First-principles data

compound & symmetry & theory & remark & E$_f$ [eV atom⁻¹] \\
\hline
HfNiAl5 & P4/mmm & DFT-HSE06 & doubtful: it includes the strain energy of another functional's geometry & -0.47 \\
BaAu$_2$GaAl intermetallic & No. 119 & DFT-r2SCAN & - & -0.63 \\
Sr6Pb2NF & P4/mmm & r2SCAN+rVV10 & - & -1.30 \\
La$_2$C$_2$Cl & No. 15 & DFT-r2SCAN & - & -1.16 \\
RhPt$_2$P$_6$ (rhodium platinum phosphide) & No. 61 & DFT-r2SCAN & - & -0.72 \\
BaNi$_2$Cd intermetallic & No. 51 & DFT-r2SCAN & - & -0.07 \\
Hf5MnSb2 & I4/mcm & DFT-r2SCAN & - & -0.45 \\
NiNbP2 & P63/mmc & SevenNet-l3i5 (machine-learned potential) & - & -0.72 \\
Ta$_3$Ru$_5$ intermetallic & No. 65 & DFT-r2SCAN & - & -0.36 \\
Y$_2$Ni$_2$Sn intermetallic & No. 71 & SevenNet-l3i5 (machine-learned potential) & - & -0.61 \\
KTlSr$_2$Cl$_6$ (potassium thallium strontium chloride) & No. 146 & r2SCAN+rVV10 & - & -2.41 \\
Ti$_2$RuO (titanium ruthenium oxide) & No. 12 & DFT-r2SCAN & - & -1.75 \\